| Formula | Space group | Theory | Result |
|---|---|---|---|
| orthorhombic KTlSeO4 | Cmcm | r2SCAN | main component Vzz of the EFG tensor at K 0.46 ×10²¹ V/m²; EFG asymmetry parameter η at the K site 0.23; magnitude of the K quadrupole coupling constant 0.668 MHz; highest-frequency K NQR line 0.337 MHz; main component Vzz of the EFG tensor at Tl 7.42 ×10²¹ V/m²; EFG asymmetry parameter η at the Tl site 0.13 |
| trigonal TlInSiF6 | P3m1 | r2SCAN | main component Vzz of the EFG tensor at Si 0.23 ×10²¹ V/m²; EFG asymmetry parameter η at the Si site 0.00 |
| cubic Ca6CeTe8 | Fm-3m | r²SCAN+rVV10 | main component Vzz of the EFG tensor at Ca 0.11 ×10²¹ V/m²; EFG asymmetry parameter η at the Ca site 0.64; magnitude of the Ca quadrupole coupling constant 0.109 MHz; highest-frequency Ca NQR line 0.022 MHz; main component Vzz of the EFG tensor at Ce 0.00 ×10²¹ V/m² |
| BiSbS3 | Pnma | r²SCAN+rVV10 | main component Vzz of the EFG tensor at Bi 8.27 ×10²¹ V/m²; EFG asymmetry parameter η at the Bi site 0.47; magnitude of the Bi quadrupole coupling constant 84.3 MHz; highest-frequency Bi NQR line 13.8 MHz; main component Vzz of the EFG tensor at Sb -18.1 ×10²¹ V/m²; EFG asymmetry parameter η at the Sb site 0.13 |
| monoclinic NaCaMgCrSi4O12 | C2 | r²SCAN+U | main component Vzz of the EFG tensor at Na 1.14 ×10²¹ V/m²; EFG asymmetry parameter η at the Na site 0.38; magnitude of the Na quadrupole coupling constant 2.85 MHz; highest-frequency Na NQR line 1.46 MHz; main component Vzz of the EFG tensor at Ca 4.71 ×10²¹ V/m²; EFG asymmetry parameter η at the Ca site 0.52 |
| VZn6 | Fm-3m | r2SCAN | main component Vzz of the EFG tensor at V 0.00 ×10²¹ V/m²; main component Vzz of the EFG tensor at Zn -8.45 ×10²¹ V/m²; EFG asymmetry parameter η at the Zn site 0.52; magnitude of the Zn quadrupole coupling constant 24.9 MHz; highest-frequency Zn NQR line 7.14 MHz |
| Remeika phase Pr3Co4Sn13 | - | r2SCAN | main component Vzz of the EFG tensor at Co 1.80 ×10²¹ V/m²; EFG asymmetry parameter η at the Co site 0.00; magnitude of the Co quadrupole coupling constant 18.3 MHz; highest-frequency Co NQR line 3.92 MHz |
| orthorhombic CsBi2CuS4 | Cmc21 | r²SCAN+rVV10 | main component Vzz of the EFG tensor at Cs -5.48 ×10²¹ V/m²; EFG asymmetry parameter η at the Cs site 0.79; magnitude of the Cs quadrupole coupling constant 0.455 MHz; highest-frequency Cs NQR line 0.091 MHz; main component Vzz of the EFG tensor at Cu 6.60 ×10²¹ V/m²; EFG asymmetry parameter η at the Cu site 0.73 |
| orthorhombic CuInZrS3 | Cmcm | r2SCAN | main component Vzz of the EFG tensor at Cu -0.28 ×10²¹ V/m²; EFG asymmetry parameter η at the Cu site 0.87; magnitude of the Cu quadrupole coupling constant 1.50 MHz; highest-frequency Cu NQR line 0.842 MHz; main component Vzz of the EFG tensor at In -1.96 ×10²¹ V/m²; EFG asymmetry parameter η at the In site 0.62 |
| orthorhombic La2Pt2In | Cmmm | r2SCAN | main component Vzz of the EFG tensor at La 3.48 ×10²¹ V/m²; EFG asymmetry parameter η at the La site 0.97; magnitude of the La quadrupole coupling constant 17.3 MHz; highest-frequency La NQR line 3.33 MHz; main component Vzz of the EFG tensor at In -13.6 ×10²¹ V/m²; EFG asymmetry parameter η at the In site 0.37 |
| monoclinic ordered Mg0.5Zn0.5VO3 | Cm | r²SCAN+U | main component Vzz of the EFG tensor at Mg -1.81 ×10²¹ V/m²; EFG asymmetry parameter η at the Mg site 0.82; magnitude of the Mg quadrupole coupling constant 8.71 MHz; highest-frequency Mg NQR line 2.37 MHz; main component Vzz of the EFG tensor at Zn 9.52 ×10²¹ V/m²; EFG asymmetry parameter η at the Zn site 0.53 |
| tetragonal Ba4La2Cu2O9 | P-4n2 | r²SCAN+U | main component Vzz of the EFG tensor at Ba -13.4 ×10²¹ V/m²; EFG asymmetry parameter η at the Ba site 0.72; magnitude of the Ba quadrupole coupling constant 76.4 MHz; highest-frequency Ba NQR line 41.3 MHz; main component Vzz of the EFG tensor at La -6.63 ×10²¹ V/m²; EFG asymmetry parameter η at the La site 0.11 |
| orthorhombic Sr3In2Ga9 | Immm | r2SCAN | main component Vzz of the EFG tensor at In -7.93 ×10²¹ V/m²; EFG asymmetry parameter η at the In site 0.70; magnitude of the In quadrupole coupling constant 148 MHz; highest-frequency In NQR line 23.7 MHz |
| rhombohedral Rb4La3AcTe8 | R-3m | r²SCAN+rVV10 | main component Vzz of the EFG tensor at La 1.95 ×10²¹ V/m²; EFG asymmetry parameter η at the La site 0.33; magnitude of the La quadrupole coupling constant 9.69 MHz; highest-frequency La NQR line 2.05 MHz; main component Vzz of the EFG tensor at Ac 5.57 ×10²¹ V/m²; EFG asymmetry parameter η at the Ac site 0.00 |
| ZrTi2InC | P4/mmm | r2SCAN | main component Vzz of the EFG tensor at C 0.38 ×10²¹ V/m²; EFG asymmetry parameter η at the C site 0.00 |
| orthorhombic (HBr)2(HI) | Cmc21 | r²SCAN+rVV10 | main component Vzz of the EFG tensor at I 81.4 ×10²¹ V/m²; EFG asymmetry parameter η at the I site 0.29; magnitude of the I quadrupole coupling constant 1354 MHz; highest-frequency I NQR line 400 MHz; main component Vzz of the EFG tensor at Br 62.3 ×10²¹ V/m²; EFG asymmetry parameter η at the Br site 0.16 |
| orthorhombic C4H5N2SCl | Cmcm | r²SCAN+rVV10 | main component Vzz of the EFG tensor at N 3.37 ×10²¹ V/m²; EFG asymmetry parameter η at the N site 0.52; magnitude of the N quadrupole coupling constant 1.67 MHz; highest-frequency N NQR line 1.46 MHz; main component Vzz of the EFG tensor at S 19.4 ×10²¹ V/m²; EFG asymmetry parameter η at the S site 0.99 |
| tetragonal MnIn5 | I4/mcm | r2SCAN | main component Vzz of the EFG tensor at Mn -2.50 ×10²¹ V/m²; EFG asymmetry parameter η at the Mn site 0.00; magnitude of the Mn quadrupole coupling constant 19.9 MHz; highest-frequency Mn NQR line 5.98 MHz |
| monoclinic Rb2KAcCl6 | P21/c | r²SCAN+rVV10 | main component Vzz of the EFG tensor at Rb 2.18 ×10²¹ V/m²; EFG asymmetry parameter η at the Rb site 1; magnitude of the Rb quadrupole coupling constant 7.03 MHz; highest-frequency Rb NQR line 4.06 MHz; main component Vzz of the EFG tensor at K 0.65 ×10²¹ V/m²; EFG asymmetry parameter η at the K site 0.77 |
| tetragonal Ag2BeSnS4 | I-42m | r2SCAN | main component Vzz of the EFG tensor at Sn 5.68 ×10²¹ V/m²; EFG asymmetry parameter η at the Sn site 0.00; main component Vzz of the EFG tensor at S 12.9 ×10²¹ V/m²; EFG asymmetry parameter η at the S site 0.67; magnitude of the S quadrupole coupling constant 21.6 MHz; highest-frequency S NQR line 11.6 MHz |
| monoclinic Tl5ScSe4 | C2/m | r²SCAN+rVV10 | main component Vzz of the EFG tensor at Sc 0.63 ×10²¹ V/m²; EFG asymmetry parameter η at the Sc site 0.00; magnitude of the Sc quadrupole coupling constant 3.36 MHz; highest-frequency Sc NQR line 0.720 MHz |
| Sr4BiSbO | Cmcm | r²SCAN+rVV10 | main component Vzz of the EFG tensor at Bi -7.01 ×10²¹ V/m²; EFG asymmetry parameter η at the Bi site 0.65; magnitude of the Bi quadrupole coupling constant 71.5 MHz; highest-frequency Bi NQR line 11.5 MHz; main component Vzz of the EFG tensor at Sb -3.86 ×10²¹ V/m²; EFG asymmetry parameter η at the Sb site 0.57 |
| Na2PbHf2Te6 | C2/m | r²SCAN+rVV10 | main component Vzz of the EFG tensor at Na -0.094 ×10²¹ V/m²; EFG asymmetry parameter η at the Na site 0.83; magnitude of the Na quadrupole coupling constant 0.237 MHz; highest-frequency Na NQR line 0.132 MHz; main component Vzz of the EFG tensor at Pb -7.81 ×10²¹ V/m²; EFG asymmetry parameter η at the Pb site 0.29 |
| orthorhombic Sc2CoAuGa4 | Amm2 | r2SCAN | main component Vzz of the EFG tensor at Co 3.22 ×10²¹ V/m²; EFG asymmetry parameter η at the Co site 0.33; magnitude of the Co quadrupole coupling constant 32.7 MHz; highest-frequency Co NQR line 6.93 MHz |